Computed values

With r2SCAN+rVV10, we obtain for Cu₂Sb in P4/nmm (ISPIN = 1) a ρ of 8.66 g/cm3, a cohesive energy of the solid of 3.66 eV atom⁻¹ and a Fermi-level density of states of 0.264 per eV per atom. Experiment gives Cu2Sb (cuprostibite, P4/nmm) a density of 8.42 g/cm³ (calculated from cell, natural mineral, X-ray).
With PBEsol, we obtain for MoLi₃O₃F₃ in R3 (pressurized to 1.5 GPa) a min. optical phonon freq. at Γ (imag. as negative) of 160.6 cm⁻¹, a mean high-frequency relative permittivity of 3.040, a polarization-averaged long-wavelength refractive index of 1.744 and a birefringence Δn (n_e − n_o) of -0.141.
Calculations on PbCs₂As₂S₆ in P3̄m1 with r2SCAN+rVV10 yield a V_zz at the Cs nucleus of 0.52 ×10²¹ V/m², an electric field gradient asymmetry η at the cesium nucleus of 0.00, an absolute value of eQV_zz/h at the cesium nucleus of 0.043 MHz, a highest ν_NQR(Cs) of 0.009 MHz, a V_zz at the Pb nucleus of -4.12 ×10²¹ V/m² and an electric field gradient asymmetry η at the lead nucleus of 0.00.
With r2SCAN+rVV10, we obtain for glassy Al2O3-SrO (36.1 mol% SrO, balance Al2O3) (remark: a learned potential made the glass) a mass density of 3.407 g/cm3, a Young modulus of 105.081 GPa, a mean coordination of the cations of 4.870, a mean bond length of 2.045 Å and a formation energy E_f of -3.253 eV atom⁻¹.